DFT results

- Ba3Sn2O7 (I4/mmm), Ba and Sn on each other's sites, charge: 0: r²SCAN energy to exchange two nearby atoms 6.70 eV
- HfRh4Al3 (R-3m), (10-11) surface, ending in half a plane of Al over Rh and Al: r²SCAN surface energy 2.15 J/m2
- K$_3$Tl$_3$GeBr$_8$ (R-3m): HSE calculated least direct gap 3.86 eV, calculated band gap with spin-orbit coupling 3.70 eV, calculated least direct gap with spin-orbit coupling 3.73 eV
- LiMgInMo3O12 (P-1), (001) surface, ending in 3 O over In, from the bulk band edges: HSE surface ionization energy 8.80 eV
- HfP$_2$S$_6$ (R3): r2SCAN+rVV10 calculated layer band gap 2.49 eV, calculated layer least direct gap 2.50 eV, calculated layer band gap with spin-orbit coupling 2.43 eV
- 9R-barium manganite (R-3m): r2SCAN+U vibrational free energy (50 K) 63 meV/atom, vibrational free energy (100 K) 61 meV/atom, vibrational free energy (200 K) 51 meV/atom, vibrational free energy (298 K) 33 meV/atom, vibrational free energy (600 K) -58 meV/atom, vibrational free energy (1000 K) -234 meV/atom
- Ca3Se2S (Immm): r2SCAN+rVV10 and r2SCAN hole Frohlich coupling 1.66, hole polaron binding 62 meV, hole polaron mass 0.79 m_e, mean longitudinal polar phonon 36 meV
- HoCuO3 (Pbcm): r²SCAN (remark: 4f levels left out) energy above hull 9 meV/atom, density 7.75 g/cm³
- LaY3Mg4 (P4/mmm): r²SCAN field gradient Vzz (Mg) 0.35 ×10²¹ V/m², field gradient's asymmetry (Mg) 0.85, quadrupole coupling size (Mg) 1.67 MHz, highest NQR line (Mg) 0.454 MHz
- silver lead fluoride Ag$_7$PbF$_{12}$ (Cm): r²SCAN net magnetic moment 0.15 μB/atom
- intermetallic Sr$_2$GaSn$_3$ (Cm): r²SCAN mean Bader basin volume (Sr) 21.4 Å³, mean Bader basin volume (Ga) 23.5 Å³, mean Bader basin volume (Sn) 38.1 Å³
- calcium lanthanum cobalt oxide CaLa$_2$CoO$_6$ (P2$_1$/c): r2SCAN+U bulk modulus 146 GPa